r²SCAN with HSE06 band edges gives a Ge-on-P substitution (Ge_P) in monoclinic ZnP2 (Wyckoff 4e, x = 0.08, y = 0.74, z = 0.89) (remark: further charges may be stable) a spectral width of the emission at T = 300 K (h⁺ capture, initial q = -1) of 0.21 eV.
HSE06 predicts that a N-on-O substitution (N_O) in hexagonal InYO3 in P63cm (Wyckoff site 4b, x = 1/3, y = 2/3, z = 0.24) has a spectral width of the emission at T = 300 K (h⁺ capture, initial q = -1) of 0.65 eV.
r²SCAN+rVV10 with HSE06 band edges predicts that a Ti interstitial (Ti_i) in Ti2RbBr9 in P2/c (remark: further charges may be stable) has a spectral width of the emission at T = 300 K (h⁺ capture, initial q = +1) of 0.23 eV.
r²SCAN with HSE06 band edges predicts that a vacant Al site (Va_Al) in AlGa3N4 in Pm has a photoluminescence linewidth at 300 K for recombination of a conduction-band electron with the defect in charge state -2 of 0.46 eV.
r²SCAN with HSE06 band edges predicts that a C-on-N substitution (C_N) in La5Li5Si4N12 in P-4b2 (4g site at (0.21, 0.71, 0)) has a photoluminescence linewidth at 300 K for recombination of a conduction-band electron with the defect in charge state 0 of 0.50 eV.
DD-RSH-CAM predicts that a Li-on-Zn substitution (Li_Zn) in wurtzite ZnO in P63mc (remark: further charges may be stable) has a photoluminescence linewidth at 300 K for recombination of a conduction-band electron with the defect in charge state 0 of 0.69 eV.
r²SCAN with HSE06 band edges predicts that S on O's site in CaZnOS in P63mc has a photoluminescence linewidth at 300 K for recombination of a conduction-band electron with the defect in charge state +1 of 0.49 eV.
r²SCAN+rVV10 with HSE06 band edges predicts that Mg on In's site in LiMg2InSe4 in Pmn21 (remark: further charges may be stable) has a photoluminescence linewidth at 300 K for recombination of a conduction-band electron with the defect in charge state 0 of 0.47 eV.
r²SCAN with HSE06 band edges gives a Sb-on-Sn substitution (Sb_Sn) in α-BaSnP2O8 a spectral width of the emission at T = 300 K (h⁺ capture, initial q = -1) of 0.83 eV.
r²SCAN+rVV10 with HSE06 band edges gives a vacant Cl site (Va_Cl) in NbSeCl3 in P2/c (4g site at (0.36, 0.29, 0.07)) a photoluminescence linewidth at 300 K for recombination of a conduction-band electron with the defect in charge state +1 of 0.28 eV.
r²SCAN with HSE06 band edges predicts that V on Sn's site in TiSn3O8 in Immm (site 2b at 0 0.5 0.5) has a photoluminescence linewidth at 300 K for recombination of a conduction-band electron with the defect in charge state +1 of 0.66 eV.
r²SCAN with HSE06 band edges predicts that a Mg-on-Al antisite defect (Mg_Al) in TiAl2MgO6 in R3 (site 3a: 0 0 0.71) (remark: further charges may be stable) has a photoluminescence linewidth at 300 K for recombination of a conduction-band electron with the defect in charge state 0 of 0.72 eV.
HSE06 predicts that a Hf-on-Li substitution (Hf_Li) in ferroelectric NbLiO3 in R3c has a spectral width of the emission at T = 300 K (h⁺ capture, initial q = +2) of 0.47 eV.
r²SCAN with HSE06 band edges gives Pr on Sc's site in MgScGaO4 in Imma a photoluminescence linewidth at 300 K for recombination of a conduction-band electron with the defect in charge state +1 of 0.58 eV.
r²SCAN+rVV10 with HSE06 band edges gives Se on Zn's site in Zn2TeSe in P-4m2 (remark: further charges may be stable) a spectral width of the emission at T = 300 K (h⁺ capture, initial q = -2) of 0.31 eV.
r²SCAN with HSE06 band edges predicts that a Ni-on-Cu substitution (Ni_Cu) in Cu2AgPSe4 in I-42m has a photoluminescence linewidth at 300 K for recombination of a conduction-band electron with the defect in charge state +1 of 0.20 eV.